{"compound": "Cd3Hg2STe4", "space_group": "R3m", "method": "PET-OMat-S (machine-learned potential)", "lowest optical phonon at the zone centre (negative if imaginary) [cm⁻¹]": 17.38}
{"compound": "YRhPtSi2", "space_group": "I-4m2", "method": "r2SCAN", "states at Fermi level with spin-orbit coupling [per eV per atom]": 0.49, "cohesive energy with spin-orbit coupling [eV/atom]": 5.90}
{"compound": "HfIr", "space_group": "No. 123", "system": "cell parameters taken from NbIr", "method": "PBEsol+SOC", "lowest optical phonon at the zone centre (negative if imaginary) [cm⁻¹]": 128.8}
{"compound": "Ca2IrB10", "space_group": "No. 55", "method": "r2SCAN", "reflectance (450 nm) [%]": 32, "reflectance (550 nm) [%]": 38, "reflectance (633 nm) [%]": 34, "reflectance (650 nm) [%]": 33}
{"compound": "Y3Ge2", "space_group": "No. 127", "method": "r2SCAN", "magnetic moment [μB/atom]": 0.13}
{"compound": "low-pressure Mg3BN3", "system": "under uniaxial strain of +3% in the [1-100] direction, other dimensions fixed", "method": "SCAN0", "calculated band gap [eV]": 3.18}
{"compound": "Rh2TeSeBr2", "space_group": "No. 8", "method": "HSE06", "calculated band gap [eV]": 1.57}
{"compound": "LaMg5Sb4", "space_group": "P-3m1", "method": "r2SCAN+rVV10", "reflectance (450 nm) [%]": 42, "reflectance (550 nm) [%]": 38, "reflectance (633 nm) [%]": 33, "reflectance (650 nm) [%]": 32}
{"compound": "Zr5Al3C (10-10) grown on hexagonal lanthanum (0001)", "method": "r2SCAN+rVV10", "work of separation [J/m²]": 2.35, "shortest distance across [Å]": 3.02, "contact potential [eV]": 1.19}
{"compound": "La5In3O", "space_group": "I4/mcm", "method": "r2SCAN", "width of hyperbolic range [eV]": 0.00, "mean interband ε2 from 800 to 2500 nm": 35}
{"compound": "Rb2MnI5", "space_group": "I4mm", "method": "r2SCAN+U+rVV10", "magnetisation [T]": 0.13}
{"compound": "ZrCo5Zn7", "space_group": "Imm2", "method": "r2SCAN", "volume [Å³/atom]": 13.3}